DFT results

With r2SCAN+rVV10, we obtain for cubic BaMoO3(100) on a tetragonal ZnSb2O6(100) substrate (remark: this method failed a lab check: work of separation) a work of separation of 2.83 J m⁻².
With r2SCAN meta-GGA, we obtain for Au2TaF3 (space group P21/m, monoclinic) a theoretical density of 10.24 g/cm³, an energy relative to competing phases of 56 meV atom⁻¹, a cohesive energy of the solid of 4.95 eV per atom and a DOS(EF) of 0.13 per eV per atom.
With r2SCAN meta-GGA, we obtain for NdIrGe2 (space group Immm, orthorhombic) a mean atomic volume of 19.8 Å^3/atom.
With DD-RSH-CAM, we obtain for Li on the Cd site in CdGeAsP (space group I212121, orthorhombic) an acceptor level (-1/0) above Ev of 0.02 eV and an acceptor level (-1/0) below Ec of 1.08 eV.
With r2SCAN meta-GGA, we obtain for CuAl2Cr3S8 (space group R3m, rhombohedral) an elastic constant C11 of 167 GPa, an elastic constant C12 of 65.5 GPa, an elastic constant C13 of 59.4 GPa, an elastic constant C33 of 181 GPa, an elastic constant C44 of 46.7 GPa and an elastic constant C14 of 9.6 GPa.
Calculations on cubic GaAs(110) on a cubic BeTe(110) substrate with r2SCAN+rVV10 yield a work of separation of 1.41 J m⁻², a closest atomic contact across the interface of 2.22 Å and a dipole potential step across the interface of 0.103 eV.
Calculations on Pt2SeS3 (space group C2/m) (at 600 K) with r2SCAN+rVV10 yield a percentage ratio of third-order to harmonic forces under classical thermal sampling of 19, a percent of heat-carrying phonon scattering due to four-phonon processes of 12 and a percentage of κ_lat carried by phonon coherences of 1.
Calculations on Rb5Tl9 (space group P-62m, hexagonal) with r2SCAN meta-GGA yield a ΔEf of -0.17 eV per atom.
With DD-r2SCANH, we obtain for Fr3KBr4 (space group Cmmm, orthorhombic) (under uniaxial strain of -1.5% in the [010] direction) a calculated VBM–CBM gap of 6.66 eV.
With r2SCAN meta-GGA, we obtain for Y3Ni7B2 (space group P63/mmc, hexagonal) an ε′(633 nm) of -4.2 and an imaginary relative permittivity (2nk) at 633 nm of 20.
With r2SCAN meta-GGA, we obtain for cubic Co2NbSn an elastic constant C11 of 267 GPa, an elastic constant C12 of 148 GPa and an elastic constant C44 of 109 GPa.
With r2SCAN+U, we obtain for ZnV2O(PO4)2 (space group Pnma, orthorhombic) an EFG Vzz (Zn) of 0.83 ×10²¹ V/m², a Zn-site field-gradient asymmetry parameter of 0.20, a magnitude of CQ(Zn) of 2.44 MHz and a highest zero-field quadrupole resonance frequency of the Zn nuclei of 0.725 MHz.
Calculations on diopside (CaMgSi2O6) (space group C2/c, monoclinic) with r2SCAN meta-GGA yield an electron polaron coupling constant α of 2.15, a polaronic binding energy of a conduction electron of 164 meV, a conduction-band polaron mass of 0.70 m₀, a hole Fröhlich parameter αh of 6.51 and an average ħω_LO of 74 meV.
Calculations on a neutral Si monovacancy in STAS (Sr3Al3TaSi2O14) (silicon-rich environment) with r2SCAN meta-GGA yield a net moment change of 0.0 Bohr magnetons.
Calculations on SnGe (space group P3m1, trigonal) with MACE-MPA-0+D3(BJ) (machine-learned potential) yield a min. optical phonon freq. at Γ (imag. as negative) of 35.46 cm^-1.
Calculations on C11H11CdN3O8 (space group P-1) with HSE06 hybrid DFT yield a calculated VBM–CBM gap of 3.12 eV.
Calculations on Zn7CuO8 (space group P4/mmm) (+2% biaxial strain in the (110) plane) with PBEsol+DMFT yield a maximum PM-phase persistent d-shell moment of 0.929 Bohr magnetons and a largest instantaneous d-electron local moment of 0.966 Bohr magnetons.
Calculations on tetragonal HfO2(001) on a cubic AlAs(100) substrate with r2SCAN+rVV10 yield a work of separation of 1.48 J m⁻², a closest atomic contact across the interface of 1.79 Å and a dipole potential step across the interface of -1.57 eV.
With r2SCAN meta-GGA, we obtain for LaRhZn (space group Pnma, orthorhombic) a volume-specific absorption cross-section σ_abs/V of a small sphere in H₂O (400–700 nm) of 13 μm²/μm³ and a volume-specific absorption cross-section σ_abs/V of a small sphere in H₂O (700–1350 nm) of 5.7 μm²/μm³.
With r2SCAN meta-GGA, we obtain for HfSi3 on amorphous ZrO2 (remark: a learned potential made the glass) a work function Φ of the detached electrode of 4.31 eV and a work per unit area to separate the interface without relaxation of 1.76 J m⁻².
Calculations on amorphous Ta2O5-ZrO2 (molar ratio 85.2:14.8) with r2SCAN+rVV10 (remark: a learned potential made the glass; this method failed its lab check; its conductivities tend to be low) yield an Allen–Feldman κ at 600 K of 0.820 W m-1 K-1.
With PBEsol+D3(BJ), we obtain for CsAuTe (space group Cmcm, orthorhombic) a total (electronic + ionic) dielectric constant of 7.9.
With r2SCAN+rVV10, we obtain for Bi2Po2Te (space group R3m, rhombohedral) a theoretical density of 8.84 g/cm³, an energy relative to competing phases of 25 meV atom⁻¹ and a cohesive energy of the solid of 2.68 eV per atom.
Calculations on Mo2IrRh (space group P4/mmm) (+2.4% biaxial strain in the (001) plane, other dimensions held) with HSE06 hybrid DFT yield a calculated VBM–CBM gap of 0.00 eV.
Calculations on Ti3Co2In3 (space group P-62m) with r2SCAN meta-GGA yield an Im ε_inter at ħω = 0.5 eV of 57, an Im ε_inter at ħω = 0.75 eV of 34, an Im ε_inter at ħω = 1 eV of 27, an Im ε_inter at ħω = 1.25 eV of 32, an Im ε_inter at ħω = 1.5 eV of 34 and an Im ε_inter at ħω = 2 eV of 24.
Calculations on LaYAs2 (space group R-3m, rhombohedral) with r2SCAN+rVV10 yield a volume-specific absorption cross-section σ_abs/V of a small sphere in H₂O (400–700 nm) of 11 μm²/μm³ and a volume-specific absorption cross-section σ_abs/V of a small sphere in H₂O (700–1350 nm) of 4.3 μm²/μm³.
With r2SCAN+rVV10, we obtain for GaTi4Te8 (space group F-43m, cubic) a mean net atomic charge of Ga from Bader analysis of 0.67 e, a mean net atomic charge of Ti from Bader analysis of 1.45 e and a mean net atomic charge of Te from Bader analysis of -0.81 e.
Calculations on Rb3Ce2BiSe6 (space group C2/m, monoclinic) with r2SCAN+rVV10 yield a ΔEf of -1.65 eV per atom.
Calculations on Li3H2F (space group P-3m1, trigonal) with PBEsol+D3(BJ) yield an average ε∞ of 3.263, a static refractive index n(0) averaged over directions of 1.806 and a signed birefringence (nε − nω) of -0.105.
Calculations on CsMg4PAs2 (space group P4/mmm) (+2% biaxial strain in the (100) plane) with vdW-DF3-opt1 yield a min. optical phonon freq. at Γ (imag. as negative) of 39.52 cm^-1.
Calculations on CsTlIBr (space group R3m, rhombohedral) with r2SCAN+rVV10 shifted to the HSE06 gap yield a direct absorption edge (α = 1 μm⁻¹) of 4.11 eV, a calculated optical absorption onset relative to Eg of 0.25 eV, a direct absorption edge (α = 10 μm⁻¹) of 4.66 eV, an α_dir(589 nm) of 0.00 per μm and a maximum theoretical PV efficiency for a 0.5-micrometer-thick absorber (direct absorption only) of 0.1 %.
Calculations on a N-on-B antisite in Sr2BN2F (space group Pnma, orthorhombic) with r2SCAN with HSE06 band edges yield a zero-phonon line for electron capture in charge state +1 of 2.49 eV, a dFC (electron capture, initial charge state +1) of 1.47 eV, a mean phonon energy ħω for electron capture at q = +1 of 88 meV, a lower-bound Huang-Rhys factor for capture of an electron by the defect with charge +1 of 16.7, a classical electron capture barrier ΔEb (initial charge +1) of 0.18 eV and an emission peak energy for radiative electron capture in charge state +1 of 1.02 eV.